| compound | space group | system | theory | electronic specific heat coefficient [mJ/(mol K²)] |
|---|---|---|---|---|
| CoPt2Pd2 | I4/mmm | at 5 GPa | PBEsol+DMFT | 46.770 |